Computed values

- DyHfF₇ [P2₁]: DFT-r2SCAN unit cell volume 274.9 Å³, number of atoms in the cell 18
- Ti₂VSe₆ [C2/m]: r²SCAN+rVV10 unit cell volume 398.0 Å³, number of formula units Z 2